[r2SCAN] titanium(III) oxide (space group Pbcn): volume of the conventional unit cell = 203.8 Å³, number of formula units Z = 4, volume per atom = 10.19 Å³
[r²SCAN+D3(BJ)] ordered SbScSe1.5Te1.5 (space group Cm): cell volume = 558.4 Å³, number of atoms in the cell = 20
[PBEsol] L12 SnMg3: cell volume (4 atoms) = 92.87 Å³, volume per atom = 23.22 Å³
[r2SCAN] NiNa2Se2 (space group Cmc2_1): unit-cell volume (20 atoms) = 424.0 Å³, volume per atom = 21.20 Å³